Computed values

Compound  Symmetry  System  Theory  Remark  Result
a-SiN1.333  -  calcium in an interstitial position (Ca_i), at the VBM, averaged over sites, with fcc calcium as the elemental reference  r2SCAN  the same calculation in HSE06 failed its lab check in oxides; a learned potential made the glass  formation energy of the +2 charge state -3.59 eV; formation energy of the +1 charge state -1.97 eV
Ti2CaO4  Cmcm  (130)-oriented surface  r2SCAN  -  E_vac − E_F 1.61 eV